Computed values

## Ag2Br3Cl6 in C2/c
r2SCAN+rVV10 results
minimum Br–Cl interatomic distance: 2.36 Å
minimum Ag–Cl interatomic distance: 2.55 Å

## Ca3MgZn3 in C2/m, no. 12
r2SCAN results
minimum Zn–Zn interatomic distance: 2.52 Å
minimum Mg–Zn interatomic distance: 2.74 Å
minimum Ca–Zn interatomic distance: 3.14 Å

## LaSnOS2 in P4/nmm, no. 129
r2SCAN results
minimum La–O interatomic distance: 2.36 Å
minimum Sn–S interatomic distance: 2.42 Å

## ZnGa7 in Fm-3m, no. 225
r2SCAN results
minimum Ga–Ga interatomic distance: 2.91 Å
minimum Zn–Ga interatomic distance: 2.91 Å

## SnSiO3 in P2/c, no. 13
r2SCAN results
minimum Si–O interatomic distance: 1.59 Å
minimum Sn–O interatomic distance: 2.06 Å

## HfTiFe2Co2Al2 in P-4m2
r2SCAN results
minimum Co–Al interatomic distance: 2.51 Å
minimum Fe–Al interatomic distance: 2.51 Å
minimum Ti–Co interatomic distance: 2.51 Å
minimum Ti–Fe interatomic distance: 2.51 Å
minimum Hf–Co interatomic distance: 2.57 Å

## Y3Co2Sn4 in C2/m, no. 12
r2SCAN results
minimum Co–Sn interatomic distance: 2.56 Å
minimum Y–Co interatomic distance: 2.92 Å
minimum Y–Sn interatomic distance: 3.12 Å

## KCr(PO4)F in Pna2_1, no. 33
r2SCAN+U results
minimum P–O interatomic distance: 1.53 Å
minimum Cr–O interatomic distance: 1.92 Å
minimum Cr–F interatomic distance: 1.94 Å
minimum K–F interatomic distance: 2.65 Å

## germanium selenide in I4/m, no. 87
r2SCAN+rVV10 results
minimum Ge–Se interatomic distance: 2.53 Å

## beta-tellurium dioxide in Pbca, no. 61
r2SCAN+rVV10 results
minimum Te–O interatomic distance: 1.92 Å

## HfPd12In3 in P4/mmm, no. 123
r2SCAN results
minimum Hf–Pd interatomic distance: 2.79 Å
minimum Pd–Pd interatomic distance: 2.79 Å
minimum Pd–In interatomic distance: 2.81 Å

## Mg2Ga in Pnma, no. 62
r2SCAN results
minimum Mg–Ga interatomic distance: 2.70 Å

## Na2(NH3)2B12H12 in P-3m1, no. 164
r2SCAN+rVV10 results
minimum N–H interatomic distance: 1.02 Å
minimum B–H interatomic distance: 1.19 Å
minimum Na–H interatomic distance: 2.36 Å

## Cs2KCoF6 in Immm, no. 71
r2SCAN+U results
minimum Co–F interatomic distance: 1.92 Å
minimum K–F interatomic distance: 2.57 Å
minimum Cs–F interatomic distance: 3.18 Å

## K2US3 in C2/m, no. 12
r2SCAN+rVV10 results
minimum U–S interatomic distance: 2.73 Å
minimum K–S interatomic distance: 3.02 Å

## La3Sn4 in Cmcm
r2SCAN results
minimum Sn–Sn interatomic distance: 2.95 Å
minimum La–Sn interatomic distance: 3.25 Å